{"compound": "HgGaBSe4", "space_group": "I-4, #82", "method": "r²SCAN+rVV10", "wavenumber of the lowest optical phonon at the Γ point [cm-1]": 55, "ω_max(Γ) with LO–TO splitting [cm-1]": 601}
{"compound": "Tl2W2O7", "space_group": "Amm2, #38", "method": "r²SCAN+rVV10", "wavenumber of the lowest optical phonon at the Γ point [cm-1]": 14, "ω_max(Γ) with LO–TO splitting [cm-1]": 927}